DFT results

According to r2SCAN+rVV10, Ba2MgCu2 in R-3m has a layer strain upon isolation from the bulk of 1.4 %, an interlayer d-spacing of the bulk of 9.54 Å and a shortest distance between atoms in adjacent layers of 4.16 Å.
At the r2SCAN+rVV10 level, Ba3Au2 in R-3m shows a layer strain upon isolation from the bulk of 0.7 %, an interlayer d-spacing of the bulk of 11.40 Å and a shortest distance between atoms in adjacent layers of 4.79 Å.
According to r2SCAN+rVV10, MgAl2Se4 in R-3m has a layer strain upon isolation from the bulk of 0.0 %, an interlayer d-spacing of the bulk of 12.90 Å and a shortest distance between atoms in adjacent layers of 4.03 Å.
According to r2SCAN+rVV10, Ba2MgIr in R3m has a layer strain upon isolation from the bulk of 0.4 %, an interlayer d-spacing of the bulk of 8.34 Å and a shortest distance between atoms in adjacent layers of 4.89 Å.
At the r2SCAN+rVV10 level, Sm2Te5 in Cmcm shows a layer strain upon isolation from the bulk of 0.0 %, an interlayer d-spacing of the bulk of 22.06 Å and a shortest distance between atoms in adjacent layers of 4.33 Å.